Calculated properties

We ran r2SCAN+U on SrV3O7 [No. 62] and found that its elastic modulus c11 is 24.6 GPa, its elastic modulus c12 is 41.7 GPa, its elastic modulus c13 is 5.5 GPa, its elastic modulus c22 is 217 GPa, its elastic modulus c23 is 35.1 GPa and its elastic modulus c33 is 158 GPa.
When AgAuP3 [No. 12] is calculated with r2SCAN + spin-orbit coupling (remark: The undoped crystal's own electrons and holes change the coefficient by 10 μV/K or more up to 10¹⁸ per cm³ at 300 K, up to 10¹⁹ at 600 K and up to 10²⁰ at 900 K, and the second set's often at heavier doping and lower temperature too. Those values, of which some even have their sign reversed, hang on the gap, and on giving electrons and holes the same relaxation time. r2SCAN usually makes a gap too narrow. HSE06 gives these bands a gap of 0.56 eV), the Seebeck coefficient S of the undoped material at 300 K is -129 μV K⁻¹, the Seebeck coefficient S of the undoped material at 600 K is -90 μV K⁻¹ and the Seebeck coefficient S of the undoped material at 900 K is -84 μV K⁻¹.
We ran r2SCAN+rVV10 on CsYS4 [No. 125] and found that its cell volume per atom is 25.2 Å3/atom.
When LuBr2Cl [No. 5] is calculated with r2SCAN+rVV10 shifted to the HSE06 gap, the refractive index n (λ → ∞) is 1.84, the optical permittivity ε_opt is 3.40, the index of refraction n for 589 nm light is 1.88, the long-wavelength birefringence is 0.033, the birefringence (λ = 589 nm) is 0.037 and the constringence is 33.